{"compound": "ZnHg2O3", "space_group": "Cmc2_1", "method": "HSE06 hybrid DFT", "calculated smallest valence-to-conduction band separation at the same k-point [eV]": 0.05, "calculated Eg^SOC [eV]": 0.00}
{"compound": "RbYS2", "space_group": "P63/mmc", "system": "+2.25% biaxial strain in the (10-10) plane", "method": "HSE06 hybrid DFT", "unit cell dimension c [Å]": 15.66, "density ρ [g/cc]": 3.509, "mean nearest-neighbour distance [Å]": 2.914, "minimum first-shell coordination distance d_min of S [Å]": 2.760, "maximum first-shell S–neighbour separation r_max [Å]": 2.794, "lattice strain perpendicular to the (10-10) planes [%]": -1.234}
{"compound": "Al8Co4Hf", "space_group": "I4/mmm", "method": "r2SCAN meta-GGA", "C11 [GPa]": 335, "C12 [GPa]": 81.5, "C13 [GPa]": 65.7, "C33 [GPa]": 324, "C44 [GPa]": 81.8, "C66 [GPa]": 101}
{"compound": "Ga7P3As2Sb2", "space_group": "R3m", "method": "HSE06 hybrid DFT", "enthalpy of formation [eV atom⁻¹]": -0.37}
{"compound": "Bi3OSe3", "space_group": "P6_3/m", "method": "r²SCAN+rVV10", "density ρ [g/cc]": 7.44, "ΔE vs. competing phases [meV atom⁻¹]": 121, "cohesive energy [eV atom⁻¹]": 3.17, "DOS at EF [per eV per atom]": 0.21}
{"compound": "rutile ZnF2", "space_group": "P4_2/mnm", "system": "S_F defect, Δμ at the growth limit of lowest defect ΔHf", "method": "r²SCAN with HSE06 band edges", "remark": "further charges may be stable", "formation energy at the VBM for charge state +3 [eV]": -2.88, "formation energy at the VBM for charge state 0 [eV]": 2.36, "formation energy at the VBM for charge state -1 [eV]": 6.02}
{"compound": "Fm-3m Pd(111) on Cmc21 Y3GaO6(110)", "method": "r²SCAN+rVV10 with HSE06 band edges", "remark": "this method failed a lab check: a barrier's change between two metals on one substrate", "Schottky barrier to the conduction band [eV]": 2.76, "Schottky barrier to the valence band [eV]": 2.68}
{"compound": "amorphous TixHf1−xO2 (x = 0.6)/1L-WSe2 stack", "method": "r²SCAN with hybrid band edges", "remark": "a learned potential made the glass; this method failed its lab check", "CBO (Ti0.6Hf0.4O2 relative to WSe2) [eV]": -0.011, "VBO (WSe2 relative to Ti0.6Hf0.4O2) [eV]": 3.162}
{"compound": "SnTb2I2", "space_group": "R-3m", "method": "r²SCAN+rVV10", "number of 5d electrons per terbium atom in filled states": 2.0, "DOS-weighted average of E − E_VBM over occupied Tb 5d states [eV]": -2.61, "number of 5s electrons per tin atom in filled states": 1.4, "DOS-weighted average of E − E_VBM over occupied Sn 5s states [eV]": -7.05, "number of 5p electrons per tin atom in filled states": 3.3, "DOS-weighted average of E − E_VBM over occupied Sn 5p states [eV]": -1.40}
{"compound": "weberite-type TaLa3O7", "system": "free holes", "method": "r²SCAN + SOC", "thermopower S with 1e+18 carriers/cm³ at 300 K [uV/K]": 646, "thermopower S with 1e+19 carriers/cm³ at 300 K [uV/K]": 448, "thermopower S with 1e+20 carriers/cm³ at 300 K [uV/K]": 253, "thermopower S with 1e+21 carriers/cm³ at 300 K [uV/K]": 84}
{"compound": "MnZnSr2O2S2", "space_group": "P3m1", "method": "r2SCAN meta-GGA", "high-frequency edge of the phonon DOS [cm⁻¹]": 623, "DOS-weighted average phonon frequency ωav [cm⁻¹]": 227, "θD (from mean phonon frequency) [K]": 436, "maximum phonon gap [cm⁻¹]": 107, "zero-point vibrational energy [meV atom⁻¹]": 42.2, "constant-volume specific heat (Cv, 298 K) [J/(g K)]": 0.451}
{"compound": "NaFePO4F", "space_group": "C2/c", "method": "r²SCAN+U", "E above hull [meV atom⁻¹]": 0.0, "density ρ [g/cc]": 3.53}